Calculated properties

* ordered Sr<sub>2.5</sub>Ca<sub>0.5</sub>PbO<sub>4</sub> (I-42m), carriers: holes: HSE06 hole mass in HSE06, in the lightest direction 0.28 mₑ, hole mass in HSE06, in the heaviest direction 0.30 mₑ, assured density-of-states mass of the holes in HSE06 0.28 mₑ, complexity factor of the holes in HSE06 0.9, assured complexity factor of the holes in HSE06 0.9, least vertical distance from the holes' band to the next, near its edge, in HSE06 1.65 eV